Calculated properties

crystal & space group & case & functional & result \\
\hline
Rh$_4$AgCu & Amm2, no. 38 & lattice fixed to that of Co$_4$AgCu & PBEsol+DMFT & Sommerfeld parameter γ 24.636 mJ/(mol K²) \\
TiAl3-type VPd$_3$ & - & - & r2SCAN meta-GGA & phonon entropy S$_{ph}$(50 K) 14.0 J/(mol K); phonon entropy S$_{ph}$(100 K) 47.6 J/(mol K); phonon entropy S$_{ph}$(200 K) 102.8 J/(mol K); phonon entropy S$_{ph}$(298 K) 139.6 J/(mol K); phonon entropy S$_{ph}$(600 K) 207.6 J/(mol K); phonon entropy S$_{ph}$(1000 K) 258.4 J/(mol K) \\
FeSi-type RuGe & - & - & r2SCAN, harmonic, at constant volume & C$_V$(298 K) from r2SCAN harmonic phonons 46.2 J/(mol K) \\
La$_2$HfIr$_4$Ge$_3$ & P-4m2, no. 115 & - & r2SCAN meta-GGA & distance to the convex hull 15 meV/atom; E$_{coh}$ per atom 6.36 eV/atom; D(E$_F$) 0.40 per eV per atom; unrenormalized Sommerfeld coefficient γ$_0$ 9.5 mJ/(mol K²); mass density 12.38 g/cm³; spin-orbit-corrected formation energy per atom -0.910 eV/atom \\